Calculated properties

formula, space group, theory, result
Na2PbTeSe, Cmcm, r²SCAN+rVV10, mean Bader basin volume (Na) 10.9 Å³; mean Bader basin volume (Pb) 31.5 Å³; mean Bader basin volume (Te) 61.9 Å³; mean Bader basin volume (Se) 41.6 Å³
Nb5O8Ra, P4/m, DFT-r2SCAN, mean Bader basin volume (Ra) 24.6 Å³; mean Bader basin volume (Nb) 11.9 Å³; mean Bader basin volume (O) 12.4 Å³